First-principles data

tetragonal FePa4O10 (I4/m, No. 87) by DFT (r2SCAN) -> energy above hull 79 meV/atom, cohesive energy 7.42 eV/atom, states at Fermi level 0.54 per eV per atom, unenhanced Sommerfeld coefficient 19.1 mJ/(mol K²), density 9.79 g/cm³, formation energy with spin-orbit coupling -3.538 eV/atom
ZrTi2In5 (I4/mmm) by DFT (r2SCAN) -> energy above hull 10 meV/atom, cohesive energy 3.68 eV/atom, states at Fermi level 0.45 per eV per atom, unenhanced Sommerfeld coefficient 8.48 mJ/(mol K²), density 7.67 g/cm³
LaNb2Ir2 (I4/mmm) by DFT (r2SCAN) -> energy above hull 1 meV/atom, cohesive energy 6.84 eV/atom, states at Fermi level 0.60 per eV per atom, unenhanced Sommerfeld coefficient 7.10 mJ/(mol K²), density 11.07 g/cm³, formation energy with spin-orbit coupling -0.635 eV/atom
cubic La2CrGa6 (Fm-3m, No. 225) by DFT (r2SCAN) -> energy above hull 18 meV/atom, cohesive energy 3.75 eV/atom, states at Fermi level 0.38 per eV per atom, unenhanced Sommerfeld coefficient 8.19 mJ/(mol K²), density 6.67 g/cm³
tetragonal Pr2PdGa12 (P4/nbm, No. 125) by DFT (r2SCAN) -> energy above hull 0.0 meV/atom, states at Fermi level 0.25 per eV per atom, unenhanced Sommerfeld coefficient 8.7 mJ/(mol K²), density 7.07 g/cm³
rhombohedral NiAu2Sn4 (R-3m, No. 166) by DFT (r2SCAN) -> energy above hull 61 meV/atom, cohesive energy 3.60 eV/atom, states at Fermi level 0.45 per eV per atom, unenhanced Sommerfeld coefficient 7.42 mJ/(mol K²), density 10.01 g/cm³, formation energy with spin-orbit coupling -0.100 eV/atom
CaRu2Ge2B (P4/mmm) by DFT (r2SCAN) -> energy above hull 32 meV/atom, cohesive energy 5.26 eV/atom, states at Fermi level 0.35 per eV per atom, unenhanced Sommerfeld coefficient 4.98 mJ/(mol K²), density 6.98 g/cm³
tetragonal Ca4Mg3Au (P4/mmm, No. 123) by DFT (r2SCAN) -> energy above hull 67 meV/atom, cohesive energy 2.37 eV/atom, states at Fermi level 0.76 per eV per atom, unenhanced Sommerfeld coefficient 14.40 mJ/(mol K²), density 3.07 g/cm³, formation energy with spin-orbit coupling -0.262 eV/atom
Mn2Al3Si2 (Cm) by DFT (r2SCAN) -> energy above hull 130 meV/atom, cohesive energy 3.94 eV/atom, states at Fermi level 0.28 per eV per atom, unenhanced Sommerfeld coefficient 4.69 mJ/(mol K²), density 4.45 g/cm³
tetragonal Ti2AlSn (I-4m2, No. 119) by DFT (r2SCAN) -> energy above hull 68 meV/atom, cohesive energy 4.43 eV/atom, states at Fermi level 0.61 per eV per atom, unenhanced Sommerfeld coefficient 5.72 mJ/(mol K²), density 5.68 g/cm³, formation energy with spin-orbit coupling -0.374 eV/atom
monoclinic U2VS6 (P21/c, No. 14) by DFT (r2SCAN) -> energy above hull 48 meV/atom, cohesive energy 5.24 eV/atom, states at Fermi level 0.48 per eV per atom, unenhanced Sommerfeld coefficient 10.08 mJ/(mol K²), density 6.48 g/cm³, formation energy with spin-orbit coupling -1.540 eV/atom
orthorhombic Co6Ge2Si (Amm2, No. 38) by DFT (r2SCAN) -> energy above hull 99 meV/atom, cohesive energy 4.59 eV/atom, states at Fermi level 0.44 per eV per atom, unenhanced Sommerfeld coefficient 9.36 mJ/(mol K²), density 8.55 g/cm³
tetragonal Zr4Ru5Ga (P4/mmm, No. 123) by DFT (r2SCAN) -> energy above hull 22 meV/atom, cohesive energy 6.38 eV/atom, states at Fermi level 0.25 per eV per atom, unenhanced Sommerfeld coefficient 5.8 mJ/(mol K²), density 9.41 g/cm³
tetragonal Ba2Rh4SnSb3 (P-4m2, No. 115) by DFT (r2SCAN) -> energy above hull 31 meV/atom, cohesive energy 4.43 eV/atom, states at Fermi level 0.60 per eV per atom, unenhanced Sommerfeld coefficient 14.2 mJ/(mol K²), density 8.39 g/cm³, formation energy with spin-orbit coupling -0.749 eV/atom
trigonal HfZr2C3 (P-3m1, No. 164) by DFT (r2SCAN) -> energy above hull 3 meV/atom, cohesive energy 7.79 eV/atom, states at Fermi level 0.13 per eV per atom, unenhanced Sommerfeld coefficient 1.80 mJ/(mol K²), density 8.53 g/cm³, formation energy with spin-orbit coupling -1.028 eV/atom
orthorhombic Mg5Rh2Pd (Pbam, No. 55) by DFT (r2SCAN) -> energy above hull 43 meV/atom, cohesive energy 3.40 eV/atom, states at Fermi level 0.47 per eV per atom, unenhanced Sommerfeld coefficient 8.80 mJ/(mol K²), density 5.54 g/cm³
orthorhombic Ta2Ru5Rh (Pbam, No. 55) by DFT (r2SCAN) -> energy above hull 54 meV/atom, cohesive energy 6.88 eV/atom, states at Fermi level 0.99 per eV per atom, unenhanced Sommerfeld coefficient 18.72 mJ/(mol K²), density 13.9 g/cm³, formation energy with spin-orbit coupling -0.280 eV/atom
orthorhombic Y6MgZn2 (Immm, No. 71) by DFT (r2SCAN) -> energy above hull 39 meV/atom, cohesive energy 3.43 eV/atom, states at Fermi level 0.87 per eV per atom, unenhanced Sommerfeld coefficient 18.45 mJ/(mol K²), density 4.55 g/cm³
YSc5Zn4 (P4/mmm) by DFT (r2SCAN) -> energy above hull 35 meV/atom, cohesive energy 3.32 eV/atom, states at Fermi level 0.90 per eV per atom, unenhanced Sommerfeld coefficient 21.3 mJ/(mol K²), density 4.63 g/cm³
tetragonal Rh2Pt9Cu (P4/mmm, No. 123) by DFT (r2SCAN) -> energy above hull 12 meV/atom, cohesive energy 5.54 eV/atom, states at Fermi level 1.33 per eV per atom, unenhanced Sommerfeld coefficient 37.6 mJ/(mol K²), density 18.99 g/cm³, formation energy with spin-orbit coupling -0.056 eV/atom
tetragonal La4ScIn5 (P4/mmm, No. 123) by DFT (r2SCAN) -> energy above hull 26 meV/atom, cohesive energy 3.79 eV/atom, states at Fermi level 0.50 per eV per atom, unenhanced Sommerfeld coefficient 11.7 mJ/(mol K²), density 6.69 g/cm³
BaPd4Si12 (Im-3) by DFT (r2SCAN) -> energy above hull 187 meV/atom, cohesive energy 4.54 eV/atom, states at Fermi level 0.50 per eV per atom, unenhanced Sommerfeld coefficient 20.1 mJ/(mol K²), density 4.97 g/cm³
tetragonal Sr2PtAu3Zn4 (P-4m2, No. 115) by DFT (r2SCAN) -> energy above hull 31 meV/atom, cohesive energy 3.13 eV/atom, states at Fermi level 0.41 per eV per atom, unenhanced Sommerfeld coefficient 9.8 mJ/(mol K²), density 9.75 g/cm³, formation energy with spin-orbit coupling -0.588 eV/atom
orthorhombic Ti4AlN2 (Cmcm, No. 63) by DFT (r2SCAN) -> energy above hull 73 meV/atom, cohesive energy 5.85 eV/atom, states at Fermi level 0.46 per eV per atom, unenhanced Sommerfeld coefficient 7.56 mJ/(mol K²), density 4.67 g/cm³
monoclinic Ho2OsGe2 (C2/m, No. 12) by DFT (r2SCAN) (remark: 4f levels left out) -> energy above hull 0.0 meV/atom, states at Fermi level 0.44 per eV per atom, unenhanced Sommerfeld coefficient 5.15 mJ/(mol K²), density 10.92 g/cm³, formation energy with spin-orbit coupling -0.796 eV/atom
trigonal MgPd6Cu2 (P-3m1, No. 164) by DFT (r2SCAN) -> energy above hull 58 meV/atom, cohesive energy 4.01 eV/atom, states at Fermi level 0.79 per eV per atom, unenhanced Sommerfeld coefficient 16.83 mJ/(mol K²), density 10.17 g/cm³
rhombohedral Hf2GaAl3 (R-3m, No. 166) by DFT (r2SCAN) -> energy above hull 8 meV/atom, cohesive energy 4.90 eV/atom, states at Fermi level 0.23 per eV per atom, unenhanced Sommerfeld coefficient 3.30 mJ/(mol K²), density 8.32 g/cm³, formation energy with spin-orbit coupling -0.506 eV/atom
orthorhombic La2Ru4IrB4 (Fmmm, No. 69) by DFT (r2SCAN) -> energy above hull 17 meV/atom, cohesive energy 6.49 eV/atom, states at Fermi level 0.59 per eV per atom, unenhanced Sommerfeld coefficient 15.2 mJ/(mol K²), density 9.64 g/cm³, formation energy with spin-orbit coupling -0.583 eV/atom
monoclinic Hf5TaC6 (C2/m, No. 12) by DFT (r2SCAN) -> energy above hull 0.0 meV/atom, cohesive energy 8.17 eV/atom, states at Fermi level 0.15 per eV per atom, unenhanced Sommerfeld coefficient 4.3 mJ/(mol K²), density 12.98 g/cm³, formation energy with spin-orbit coupling -1.049 eV/atom
V6RuGe (Pm-3) by DFT (r2SCAN) -> energy above hull 31 meV/atom, cohesive energy 5.11 eV/atom, states at Fermi level 0.79 per eV per atom, unenhanced Sommerfeld coefficient 14.80 mJ/(mol K²), density 7.48 g/cm³
orthorhombic CsEuZnTe3 (Cmcm, No. 63) by r2SCAN+rVV10 -> energy above hull 33 meV/atom, cohesive energy 3.25 eV/atom, states at Fermi level 0.52 per eV per atom, unenhanced Sommerfeld coefficient 7.32 mJ/(mol K²), density 5.51 g/cm³, formation energy with spin-orbit coupling -1.196 eV/atom
cubic Ba2PtAu (Fm-3m, No. 225) by DFT (r2SCAN) -> energy above hull 43 meV/atom, cohesive energy 4.09 eV/atom, states at Fermi level 0.47 per eV per atom, unenhanced Sommerfeld coefficient 4.40 mJ/(mol K²), density 9.35 g/cm³, formation energy with spin-orbit coupling -0.750 eV/atom